Computed values

| Compound | Symmetry | Case | Functional | Remark | Electron work function [eV] |
|---|---|---|---|---|---|
| MnNi₄Ga₃ (101̄1) surface | R3̄m, #166 | top layer a half-occupied layer of Ni, then Ga, Ni, Ga, Ni and Ga | r²SCAN | - | 4.49 |
| YRhIr (011) surface | Imma, #74 | top layer a half-occupied layer of Rh, then Y | r²SCAN | - | 2.84 |
| Nb2B3 | Cmcm | (131) surface | r²SCAN | - | 4.29 |
| Co₄ZnGa₃ (101̄0) surface | R3̄m, #166 | 3.5-Å-thick slab | HSE06 | doubtful | 4.32 |
| Ac₂Pd₆Si (021) surface | Pmmn, #59 | - | LDA | - | 3.96 |
| CaLaSe₂ (001) surface | I4₁/amd, #141 | 11.9-Å-thick slab | HSE06 | doubtful | 2.13 |
| SrScPd2Al | I-4m2 | (100) surface, 6.4 Å film | r²SCAN+D3(BJ)-ATM | - | 3.51 |
| Cs₂NaTiCl₆ | - | (110)-oriented slab, about 11 Å thick, with iodine in place of the outermost chlorine | SOGGA | - | 4.05 |
| LaCoGe3 | I4mm | (101) surface, ending in La over Ge | r²SCAN | - | 2.14 |
| Ca2Pt7AlP3 | I-4m2 | (001) surface, ending in half a plane of Ca over P | r²SCAN | - | 2.51 |
| Sc₅GeS₅ (101) surface | C2/m, #12 | - | r²SCAN+rVV10 | - | 3.80 |
| Zr4SbAsP2 | P-6m2 | (10-11) surface, ending in As over Zr and P | r²SCAN | - | 4.17 |
| LuAgPb (0001) surface | P6̄2m, #189 | top layer Lu₃Pb, then Ag₃Pb₂ | r²SCAN | - | 3.88 |
| NiCu₂Zn₅ (114) surface | I4/mmm, #139 | top layer NiCu₂Zn₅, then NiCu₂Zn₅ | r²SCAN | - | 4.78 |
| La₂IrPdAs₂O₂ (100) surface | P4̄m2, #115 | top layer LaPdAsO, then LaIrAsO | r²SCAN | - | 3.32 |
| MgPt₃Ga₃ (21̄1̄3) surface | R3̄, #148 | - | r²SCAN | - | 4.34 |